Calculated properties

## BaSe2S (space group P-421m), -3% uniaxial strain along [100], other dimensions held
DFT-HSE06 results
remark: without LO-TO splitting
highest Γ-point phonon frequency: 396 cm^-1